Calculated properties

Task: estimate the DFT-r2SCAN result for Na2YbMoO4(PO4) in Ibca.
Answer: principal EFG component V_zz at the Na site -1.58 ×10²¹ V/m², η of the EFG at Na 0.52, magnitude of e²qQ/h at the Na site 3.97 MHz, highest NQR transition frequency for Na 2.08 MHz, principal EFG component V_zz at the Mo site -4.47 ×10²¹ V/m² and η of the EFG at Mo 0.79

Q: What does DFT-r2SCAN give for Pd5Ga3 in Pbam?
A: The ΔE_f is -0.64 eV per atom.

Q: What does DFT-r2SCAN give for Mg2SiGeAs4 in I-4?
A: The electron effective mass is 0.53 mₑ.

Task: estimate the DFT-PBEsol result for MgCdSTe in P3m1 (+1% uniaxial strain along [0001], other dimensions held).
Answer: energy difference ΔE with respect to the unstrained lattice 0.631 meV per atom and axial stress under uniaxial loading (tensile positive) 0.764 GPa

Task: estimate the r2SCAN+rVV10 result for (NO2)OsF6 in Cmmm.
Answer: principal EFG component V_zz at the O site 12.8 ×10²¹ V/m² and η of the EFG at O 0.01

Q: What does DFT-r2SCAN give for Ca3Ga5 in Cmcm?
A: The SC transition temperature (mu star = 0.10) is 0.00 K and the SC transition temperature (mu star = 0.16) is 0.00 K.

Q: What does r2SCAN+rVV10 give for ZnIn2Se4 in P-42m (at 600 K)?
A: The lattice thermal conductivity along the a axis is 2.8 W/mK, the b-axis lattice thermal conductivity is 2.8 W/mK and the LTC along the c-axis is 2.7 W/mK.

Task: estimate the SevenNet-0 (machine-learned potential) result for YSc3Al4Si4 in Cm.
Answer: lowest zone-center optical phonon frequency (negative if imaginary) 114.4 cm⁻¹

Task: estimate the DFT-r2SCAN result for Ta6InSn in Pm-3.
Answer: ρ 14.73 g/cc, energy relative to competing phases 71 meV per atom, E_coh 6.68 eV per atom and electronic DOS g(E_F) 1.54 per eV per atom

Q: What does DFT-r2SCAN give for La2CuIn7 in P4mm?
A: The La 5d orbital occupancy per atom is 2.1, the mean energy of the filled lanthanum 5d states measured from the Fermi level is -2.21 eV, the La 4f orbital occupancy per atom is 0.2, the mean energy of the filled lanthanum 4f states measured from the Fermi level is -1.22 eV, the Cu 3d orbital occupancy per atom is 9.7 and the mean energy of the filled copper 3d states measured from the Fermi level is -3.43 eV.

Q: What does DFT-r2SCAN give for amorphous Zr50Ti30Te20 oxide (remark: a learned potential made the glass)?
A: The dielectric constant κ (static) is 22.6.

Q: What does DFT-r2SCAN give for CoAlB3O7(OH) in Cmce?
A: The ρ is 4.17 g/cc, the energy relative to competing phases is 27 meV per atom and the E_coh is 6.01 eV per atom.